1. triclinic NaPr(SeO₄)₂ (space group P-1, No. 2): r²SCAN highest polar longitudinal frequency 955 cm-1
2. Sc4RhAg3 (space group P4/mmm): r²SCAN plasma frequency 5.25 eV, rms Fermi velocity 5.30 ×10⁵ m/s, resistivity times mean free path 10.0 ×10⁻¹⁶ Ω m², lowest plasma frequency 5.18 eV, highest plasma frequency 5.28 eV, resistivity times mean free path along best axis 9.74 ×10⁻¹⁶ Ω m²
3. orthorhombic zirconium disilicide (ZrSi₂) (space group Cmcm, No. 63), +3% uniaxial strain along [100]: r²SCAN density of states within about 0.2 eV of the Fermi level 0.257 states/eV per atom, energy relative to the unstrained cell 9.469 meV/atom, uniaxial stress, positive in tension 5.944 GPa
4. orthorhombic Na₇H₅O (space group Cmcm, No. 63): r²SCAN mean Bader charge (Na) 0.82 e, mean Bader charge (O) -1.64 e, mean Bader charge (H) -0.82 e